DFT results

intermetallic AuSn2 in Pa-3 by r²SCAN → net magnetic moment μ 0.00 μ_B/atom
thallium vanadium bromide (TlVBr3) in P6_3/mmc by r²SCAN+rVV10 → net magnetic moment μ 0.00 μ_B/atom
rubidium rhenium oxide (RbReO4) in I-42m by r²SCAN → net magnetic moment μ 0.00 μ_B/atom
magnesium zinc oxide (Mg3Zn2O5) in I4/mmm by r²SCAN → net magnetic moment μ 0.00 μ_B/atom
cesium silver iodide (CsAgI2) in I-4m2 by r²SCAN+rVV10 → net magnetic moment μ 0.00 μ_B/atom
I-AuBr by r²SCAN+D4 → net magnetic moment μ 0.00 μ_B/atom
BaMg2P2O8 in P-3 by r²SCAN → net magnetic moment μ 0.00 μ_B/atom
zinc gallium titanium nitride (ZnGa2TiN4) in Pmn2_1 by r²SCAN → net magnetic moment μ 0.00 μ_B/atom
Re2SeS3 in P-1 by r²SCAN → net magnetic moment μ 0.00 μ_B/atom
Nd3CuGeO7 in P63 by r²SCAN (remark: 4f moments left out) → net magnetic moment μ 0.00 μ_B/atom
potassium copper antimonide (K5CuSb2) in R-3m by r²SCAN+rVV10 → net magnetic moment μ 0.00 μ_B/atom
intermetallic Na2Hg3PbBi4 in P4/mmm by r²SCAN+rVV10 → net magnetic moment μ 0.00 μ_B/atom
Ge2WCrTe6, 2D sheet, biaxial in-plane strain ε = +4.8% by GGA-PBEsol (remark: doubtful) → net magnetic moment μ 0.56 μ_B/atom
sodium nickel hydride (NaNiH3) in Pm-3m by r²SCAN → net magnetic moment μ 0.00 μ_B/atom
yttrium magnesium nitride (Y3Mg3N5) in R3m by r²SCAN → net magnetic moment μ 0.00 μ_B/atom
sodium aluminum telluride (NaAlTe2) in Pna2_1 by r²SCAN → net magnetic moment μ 0.00 μ_B/atom
sodium lithium strontium fluoride (NaLiSr2F6) in Fm-3m by r²SCAN → net magnetic moment μ 0.00 μ_B/atom
HgCuSeCl in Pmc2_1 by r²SCAN+D4 → net magnetic moment μ 0.00 μ_B/atom
palladium platinum hydride (Pd2PtH2) in Immm by r²SCAN → net magnetic moment μ 0.00 μ_B/atom
GdOBr in R-3m by r²SCAN+rVV10 → net magnetic moment μ 0.00 μ_B/atom
BaPbBr4 in P4/mmm by r²SCAN+rVV10 → net magnetic moment μ 0.00 μ_B/atom
NbTa2N3S3 in P-1 by r²SCAN → net magnetic moment μ 0.00 μ_B/atom
intermetallic ThPt5Ga in R-3m by r²SCAN → net magnetic moment μ 0.00 μ_B/atom
CsLiPtSe3 in C2/m by GGA-PBE → net magnetic moment μ 0.00 μ_B/atom